Simulation summary

r2SCAN+rVV10 run on C4H3CuI2N2 (P21/c) finished: average Bader volume of Cu = 14.8 Å³, average Bader volume of C = 10.3 Å³, average Bader volume of N = 13.3 Å³, average Bader volume of H = 5.7 Å³, average Bader volume of I = 43.3 Å³
r2SCAN run on NaYSi₂O₆ (C2/c) finished: average Bader volume of Na = 9.0 Å³, average Bader volume of Y = 12.4 Å³, average Bader volume of Si = 2.8 Å³, average Bader volume of O = 16.0 Å³
r2SCAN run on Ag₉In₂Bi (P4/mmm) finished: average Bader volume of Ag = 18.6 Å³, average Bader volume of In = 18.5 Å³, average Bader volume of Bi = 24.2 Å³
r2SCAN+rVV10 run on La₅P₄F (I4) finished: average Bader volume of La = 23.3 Å³, average Bader volume of P = 32.1 Å³, average Bader volume of F = 16.9 Å³
r2SCAN run on Pd2PtZn5 (I4/mmm) finished: average Bader volume of Pd = 16.3 Å³, average Bader volume of Pt = 20.9 Å³, average Bader volume of Zn = 11.8 Å³
r2SCAN run on CrAlB₄ (Immm) finished: average Bader volume of Cr = 8.7 Å³, average Bader volume of Al = 3.8 Å³, average Bader volume of B = 9.0 Å³
r2SCAN+rVV10 run on IrPtBi₄ (P2/m) finished: average Bader volume of Ir = 23.2 Å³, average Bader volume of Pt = 23.7 Å³, average Bader volume of Bi = 27.1 Å³
r2SCAN run on Fe14ZnSi (P4/mmm) finished: average Bader volume of Fe = 11.5 Å³, average Bader volume of Zn = 11.9 Å³, average Bader volume of Si = 13.9 Å³
r2SCAN+rVV10 run on Y2Se (Cmcm) finished: average Bader volume of Y = 26.2 Å³, average Bader volume of Se = 30.5 Å³
r2SCAN run on SrMn₂Si₂ (I4/mmm) finished: average Bader volume of Sr = 17.7 Å³, average Bader volume of Mn = 15.0 Å³, average Bader volume of Si = 23.7 Å³
r2SCAN run on BaRh2In3 (Cmcm) finished: average Bader volume of Ba = 28.8 Å³, average Bader volume of Rh = 22.4 Å³, average Bader volume of In = 22.7 Å³
r2SCAN run on NbPd6Ag5 (Cmmm) finished: average Bader volume of Nb = 12.9 Å³, average Bader volume of Pd = 16.7 Å³, average Bader volume of Ag = 15.8 Å³